Computed values

r2SCAN with spin–orbit coupling predicts that mobile electrons in monoclinic RbH5P2O8 (No. 15) has a 300 K Seebeck coefficient when doped to 1e+18 carriers per cubic centimeter of -408 μV/K, a 300 K Seebeck coefficient when doped to 1e+19 carriers per cubic centimeter of -217 μV/K and a 300 K Seebeck coefficient when doped to 1e+20 carriers per cubic centimeter of -70 μV/K. r2SCAN with spin–orbit coupling gives mobile electrons in monoclinic Y2SnF8 (No. 12) a 300 K Seebeck coefficient when doped to 1e+18 carriers per cubic centimeter of -539 μV/K, a 300 K Seebeck coefficient when doped to 1e+19 carriers per cubic centimeter of -342 μV/K, a 300 K Seebeck coefficient when doped to 1e+20 carriers per cubic centimeter of -160 μV/K and a 300 K Seebeck coefficient when doped to 1e+21 carriers per cubic centimeter of -49 μV/K. r2SCAN with spin–orbit coupling predicts that electrons in MgZn4O5 (P3m1) has a 300 K Seebeck coefficient when doped to 1e+18 carriers per cubic centimeter of -326 μV/K, a 300 K Seebeck coefficient when doped to 1e+19 carriers per cubic centimeter of -146 μV/K and a 300 K Seebeck coefficient when doped to 1e+20 carriers per cubic centimeter of -28 μV/K. HSE06 with spin–orbit coupling predicts that electrons in Li2ZrF6 (P-31m) (remark: The electrons are so heavy that they may hop rather than move in bands, which the calculation assumes) has a 300 K Seebeck coefficient when doped to 1e+18 carriers per cubic centimeter of -804 μV/K, a 300 K Seebeck coefficient when doped to 1e+19 carriers per cubic centimeter of -606 μV/K, a 300 K Seebeck coefficient when doped to 1e+20 carriers per cubic centimeter of -408 μV/K and a 300 K Seebeck coefficient when doped to 1e+21 carriers per cubic centimeter of -216 μV/K. HSE06 with spin–orbit coupling gives mobile holes (h⁺) in tetragonal Ag6SiO4(SO4) (No. 141) a 300 K Seebeck coefficient when doped to 1e+18 carriers per cubic centimeter of 518 μV/K, a 300 K Seebeck coefficient when doped to 1e+19 carriers per cubic centimeter of 321 μV/K and a 300 K Seebeck coefficient when doped to 1e+20 carriers per cubic centimeter of 143 μV/K. r2SCAN with spin–orbit coupling predicts that mobile electrons in monoclinic Rb3VO(CO3)(O2)2 (No. 8) (remark: The electrons are so heavy that they may hop rather than move in bands, which the calculation assumes) has a 300 K Seebeck coefficient when doped to 1e+18 carriers per cubic centimeter of -727 μV/K, a 300 K Seebeck coefficient when doped to 1e+19 carriers per cubic centimeter of -529 μV/K, a 300 K Seebeck coefficient when doped to 1e+20 carriers per cubic centimeter of -331 μV/K and a 300 K Seebeck coefficient when doped to 1e+21 carriers per cubic centimeter of -137 μV/K. r2SCAN with spin–orbit coupling predicts that mobile electrons in tetragonal HfGeTe (No. 129) (remark: The undoped crystal's own electrons and holes change the coefficient by 10 μV/K or more up to 10²¹ per cm³ at 300 K, up to 10²¹ at 600 K and up to 10²¹ at 900 K, and the second set's often at heavier doping and lower temperature too. Those values, of which some even have their sign reversed, hang on the overlap, and on giving electrons and holes the same relaxation time. r2SCAN can close a real gap. HSE06 gives these bands no gap) has a 300 K Seebeck coefficient when doped to 1e+20 carriers per cubic centimeter of -3 μV/K and a 300 K Seebeck coefficient when doped to 1e+21 carriers per cubic centimeter of 1 μV/K. r2SCAN with spin–orbit coupling gives mobile electrons in triclinic Tl2GeS3 (No. 2) a 300 K Seebeck coefficient when doped to 1e+18 carriers per cubic centimeter of -491 μV/K, a 300 K Seebeck coefficient when doped to 1e+19 carriers per cubic centimeter of -298 μV/K, a 300 K Seebeck coefficient when doped to 1e+20 carriers per cubic centimeter of -145 μV/K and a 300 K Seebeck coefficient when doped to 1e+21 carriers per cubic centimeter of -63 μV/K. hybrid DFT (HSE06) predicts that holes in DyPdSb (P63mc) has a 300 K Seebeck coefficient when doped to 1e+18 carriers per cubic centimeter of -13 μV/K, a 300 K Seebeck coefficient when doped to 1e+19 carriers per cubic centimeter of -11 μV/K and a 300 K Seebeck coefficient when doped to 1e+20 carriers per cubic centimeter of 15 μV/K. HSE06 with spin–orbit coupling gives mobile electrons in tetragonal ZnIn2SnP4 (No. 121) a 300 K Seebeck coefficient when doped to 1e+18 carriers per cubic centimeter of -206 μV/K, a 300 K Seebeck coefficient when doped to 1e+19 carriers per cubic centimeter of -69 μV/K and a 300 K Seebeck coefficient when doped to 1e+20 carriers per cubic centimeter of -49 μV/K. r2SCAN with spin–orbit coupling predicts that mobile holes (h⁺) in triclinic Nb2Se9 (No. 2) (remark: The undoped crystal's own electrons and holes change the coefficient by 10 μV/K or more up to 10¹⁸ per cm³ at 600 K and up to 10¹⁹ at 900 K, and the second set's often at heavier doping and lower temperature too. Those values, of which some even have their sign reversed, hang on the gap, and on giving electrons and holes the same relaxation time. r2SCAN usually makes a gap too narrow. HSE06 gives these bands a gap of 1.48 eV) has a 300 K Seebeck coefficient when doped to 1e+18 carriers per cubic centimeter of 675 μV/K, a 300 K Seebeck coefficient when doped to 1e+19 carriers per cubic centimeter of 477 μV/K, a 300 K Seebeck coefficient when doped to 1e+20 carriers per cubic centimeter of 282 μV/K and a 300 K Seebeck coefficient when doped to 1e+21 carriers per cubic centimeter of 106 μV/K. HSE06 with spin–orbit coupling gives mobile holes (h⁺) in monoclinic HgZn2Se3 (No. 9) a 300 K Seebeck coefficient when doped to 1e+18 carriers per cubic centimeter of 485 μV/K, a 300 K Seebeck coefficient when doped to 1e+19 carriers per cubic centimeter of 292 μV/K, a 300 K Seebeck coefficient when doped to 1e+20 carriers per cubic centimeter of 127 μV/K and a 300 K Seebeck coefficient when doped to 1e+21 carriers per cubic centimeter of 43 μV/K. r2SCAN with spin–orbit coupling predicts that electrons in Rb2PtI6 (Fm-3m) (remark: The undoped crystal's own electrons and holes change the coefficient by 10 μV/K or more up to 10¹⁹ per cm³ at 600 K and up to 10¹⁹ at 900 K, and the second set's often at heavier doping and lower temperature too. Those values hang on the gap, and on giving electrons and holes the same relaxation time. r2SCAN usually makes a gap too narrow. HSE06 gives these bands a gap of 0.91 eV) has a 300 K Seebeck coefficient when doped to 1e+18 carriers per cubic centimeter of -455 μV/K, a 300 K Seebeck coefficient when doped to 1e+19 carriers per cubic centimeter of -261 μV/K, a 300 K Seebeck coefficient when doped to 1e+20 carriers per cubic centimeter of -99 μV/K and a 300 K Seebeck coefficient when doped to 1e+21 carriers per cubic centimeter of -23 μV/K. r2SCAN with spin–orbit coupling gives mobile electrons in tetragonal Ca2Sc2Si2O (No. 139) (remark: The undoped crystal's own electrons and holes change the coefficient by 10 μV/K or more up to 10²⁰ per cm³ at 300 K, up to 10²¹ at 600 K and up to 10²¹ at 900 K, and the second set's often at heavier doping and lower temperature too. Those values hang on the overlap, and on giving electrons and holes the same relaxation time. r2SCAN can close a real gap) a 300 K Seebeck coefficient when doped to 1e+18 carriers per cubic centimeter of -20 μV/K, a 300 K Seebeck coefficient when doped to 1e+19 carriers per cubic centimeter of -21 μV/K, a 300 K Seebeck coefficient when doped to 1e+20 carriers per cubic centimeter of -24 μV/K and a 300 K Seebeck coefficient when doped to 1e+21 carriers per cubic centimeter of -13 μV/K. HSE06 with spin–orbit coupling predicts that mobile electrons in cubic PtAsP (No. 198) has a 300 K Seebeck coefficient when doped to 1e+18 carriers per cubic centimeter of -394 μV/K, a 300 K Seebeck coefficient when doped to 1e+19 carriers per cubic centimeter of -207 μV/K, a 300 K Seebeck coefficient when doped to 1e+20 carriers per cubic centimeter of -78 μV/K and a 300 K Seebeck coefficient when doped to 1e+21 carriers per cubic centimeter of -58 μV/K. HSE06 with spin–orbit coupling predicts that mobile electrons in monoclinic V2O5 (No. 12) has a 300 K Seebeck coefficient when doped to 1e+18 carriers per cubic centimeter of -638 μV/K, a 300 K Seebeck coefficient when doped to 1e+19 carriers per cubic centimeter of -441 μV/K, a 300 K Seebeck coefficient when doped to 1e+20 carriers per cubic centimeter of -248 μV/K and a 300 K Seebeck coefficient when doped to 1e+21 carriers per cubic centimeter of -93 μV/K.